Simulation summary

compound & symmetry & system & theory & remark & result \\
\hline
Y6AgAl5 & #65 & - & r2SCAN & - & volume-normalised absorption cross-section of a small spherical particle in water over 400–700 nm 14 μm²/μm³; volume-normalised absorption cross-section of a small spherical particle in water over 700–1350 nm 3.2 μm²/μm³ \\
Ca2Pd6As & #166 & - & r2SCAN & metallic, and in good metals electrons carry most of the heat & K/G 3.54; P-wave velocity V_P 4.42 km s⁻¹; sound velocity v_T (shear mode) 2.00 km s⁻¹; average sound velocity 2.26 km s⁻¹; Debye temperature 256 K; theoretical minimum κ_L 0.68 W/m·K \\
langasite-type La3Ga5SnO14 & - & -3% equibiaxial strain in (0001) & r2SCAN & doubtful & harmonic average of the effective mass of holes over crystal directions 3.628 m_0 \\
Cu2UBr6 & C2/c & - & r2SCAN+rVV10 & - & ΔE_hull 0.0 meV per atom; atomization energy per atom 3.63 eV/atom; density ρ 5.35 g/cm3; DFT+SOC formation energy -1.049 eV/atom \\
Li2Au2SeS & #12 & (010) plane strained biaxially by +1%, remaining dimensions unchanged & HSE06 & - & nearest-neighbor distance averaged over all atoms 2.406 angstrom; minimum first-shell coordination distance d_min of Li 2.447 angstrom \\
HfO3 & #63 & +1% equibiaxial strain in (010) & r2SCAN+D3(BJ) & doubtful & harmonic average of the effective mass of holes over crystal directions 3.257 m_0 \\
NiCr2TiO6 & R3 & - & r2SCAN+U & - & theoretical direct-gap volume deformation potential a_V 0.44 eV; normalized volume derivative of the magnetic moment, (V/M)(dM/dV) 0.26; bulk modulus under hydrostatic loading 221 GPa \\
In3GaP3Sb & #25 & - & r2SCAN+SOC & doubtful: the gap is so narrow that the bands may be inverted & electron band mass 0.05 m_0 \\